Crystal & Method & Remark & Result \\
\hline
SrZrO3/Ba0.5Sr0.5Zr0.5Hf0.5O3 on La0.5Bi0.5LuO3(001) & a dielectric-dependent hybrid+SOC & this method failed a lab check: barrier for electrons & E$_{c}$(Ba$_{0.5}$Sr$_{0.5}$Zr$_{0.5}$Hf$_{0.5}$O$_{3}$) - E$_{c}$(SrZrO$_{3}$) -0.0523 eV \\
In$_{x}$Ga$_{1-x}$P (x = 0.1875)/GaP interface (substrate: Al$_{0.4375}$Ga$_{0.5625}$P(001)) & HSE06+SOC & - & E$_{c}$(GaP) - E$_{c}$(In$_{0.1875}$Ga$_{0.8125}$P) 0.018 eV; E$_{v}$(In$_{0.1875}$Ga$_{0.8125}$P) - E$_{v}$(GaP) 0.072 eV; calculated band gap of In$_{0.1875}$Ga$_{0.8125}$P 2.097 eV; calculated band gap of GaP 2.187 eV \\